Formula, Symmetry, Theory, Result
intermetallic Pd6NiAl, #123, r2SCAN, unit cell volume (Z = 1) 113.7 Å³
InAlAs2, R3m, PBE, unit cell volume (hexagonal axes) 317.1 Å³; number of formula units Z 3
CsKTe (cesium potassium telluride), #61, r2SCAN, unit cell volume 1088 Å³; number of atoms in the cell 24
intermetallic Nb3PdAu, #107, r2SCAN, unit cell volume 172.3 Å³; number of formula units Z 2